Computed values

r2SCAN meta-GGA predicts that VAs (Cmcm) has a M_tot of 0.00 μB per formula unit.

DFT (PBE) gives Pt7Rh3 (P3m1) (remark: doubtful) a total magnetic moment of 0.08 μB/formula unit.